LaAuSb (space group P6$_3$mc, No. 186) by DFT (r2SCAN) → volume of the unit cell 164.1 Å³, number of formula units Z 2
SrPdNiGa$_5$ (space group Imm2, No. 44) by DFT (r2SCAN) → volume of the unit cell (Z = 2) 287.9 Å³
cubic CsPbBr$_3$ (space group Pm$\bar{3}$m, No. 221) by LAK → volume of the unit cell 213.9 Å³, number of formula units Z 1
Zn$_4$SeTe$_3$ (space group P4/mmm, No. 123) by DFT (PBEsol) → volume of the unit cell 173.2 Å³, number of formula units Z 1, volume per atom 21.66 Å³
Nb$_3$W$_2$Mo$_2$ (space group R$\bar{3}$m, No. 166) by PET-OMAD-S (machine-learned potential) → volume of the unit cell (hexagonal axes) 341.4 Å³, number of atoms in the cell 21
TiP$_2$S$_6$ (space group R3, No. 146) by PET-OMAD-S+D3(BJ) (machine-learned potential) → volume of the unit cell (hexagonal axes) 527.1 Å³, number of formula units Z 3
InAsS$_3$ (space group Pnma, No. 62) by r2SCAN+rVV10 → volume of the unit cell 462.2 Å³, number of formula units Z 4, volume per atom 23.11 Å³
La$_2$Zn$_2$Sn (space group Immm, No. 71) by DFT (r2SCAN) → volume of the unit cell (10 atoms) 256.0 Å³, volume per atom 25.60 Å³
WTi$_3$Si$_4$ (space group Pm, No. 6) by DFT (r2SCAN) → volume of the unit cell (Z = 1) 115.7 Å³
SrSnO3 (space group C2/m) by PET-MAD-S 1.6 (machine-learned potential) → volume of the unit cell 300.6 Å³, number of atoms in the cell 20
Fe$_4$Ga$_3$ (space group I4/mmm, No. 139) by DFT (r2SCAN) → volume of the unit cell (14 atoms) 180.8 Å³, volume per atom 12.92 Å³
BeZnGe$_2$N$_4$ (space group Ama2, No. 40) by SevenNet-0 (machine-learned potential) → volume of the unit cell (Z = 4) 337.8 Å³, volume per atom 10.56 Å³
MoNi$_2$Si$_2$ (space group P4/mbm, No. 127) by DFT (r2SCAN) → volume of the unit cell 118.3 Å³, number of atoms in the cell 10, volume per atom 11.83 Å³
BaSrCr$_2$O$_6$ (space group Fm$\bar{3}$m, No. 225) by PET-OMat-S (machine-learned potential) (remark: not the ground state) → volume of the unit cell 486.0 Å³, number of atoms in the cell 40
Na2PuSbTe4 (space group P2/m) by r2SCAN+rVV10 → volume of the unit cell (8 atoms) 255.0 Å³, volume per atom 31.87 Å³
Mg9W12(OH)2S24Br16 (space group P3) by DFT (r2SCAN) → volume of the unit cell 1450 Å³, number of formula units Z 1
zircon-type TbPO$_4$ by DFT (PBE) → volume of the unit cell (24 atoms) 298.6 Å³
Ta$_2$Ti$_3$C$_2$N$_3$ (space group P$\bar{6}$m2, No. 187) by MACE-MPA-0 (machine-learned potential) → volume of the unit cell 106.2 Å³, number of formula units Z 1
MnAu2Ag6 (space group P-1) by MACE-MPA-0 (machine-learned potential) → volume of the unit cell 159.5 Å³, number of formula units Z 1
Ba24TiSn7O40 (space group I-4m2) by hybrid DFT (HSE06) → volume of the unit cell (144 atoms) 2645 Å³
Na2CO3 (space group C2/m) by DFT (r2SCAN) → volume of the unit cell 269.5 Å³, number of formula units Z 4, volume per atom 11.23 Å³
SiTe (space group Fmmm, No. 69) by r2SCAN+D4 → volume of the unit cell 530.4 Å³, number of formula units Z 8, volume per atom 33.15 Å³
BiAlO3 (space group Cm) by optB86b-vdW → volume of the unit cell 119.2 Å³, number of formula units Z 2
Zn$_3$ZrO$_5$ (space group Cmcm, No. 63) by DFT (r2SCAN) → volume of the unit cell 370.1 Å³, number of atoms in the cell 36